formula, symmetry, functional, result
Re3B, Cmcm, CHGNet 0.3.0 (machine-learned potential), cell volume 201.9 Å³; number of formula units Z 4
Ag, "Fm-3m, cubic", EAM (force field), cell volume (4 atoms) 68.40 Å³
cubic Li3Bi, -, r2SCAN, unit cell volume 300.9 Å³; number of atoms in the cell 16
VNi, "P2_1/m, monoclinic", OFR2, volume of the unit cell 46.14 Å³; number of formula units Z 2
LaPdGeO, "P4/nmm, tetragonal", rev-vdW-DF2, unit-cell volume 144.8 Å³; number of formula units Z 2; volume per atom 18.10 Å³
La3MnSb, P4mm, r2SCAN, unit cell volume 142.9 Å³; number of formula units Z 1
RuAg, P-6m2, RPBE, cell volume V (Z = 1) 32.77 Å³
Y6CSe3S2, "C2/m, monoclinic", PET-MAD-S 1.6 (machine-learned potential), volume of the unit cell 524.2 Å³; number of formula units Z 2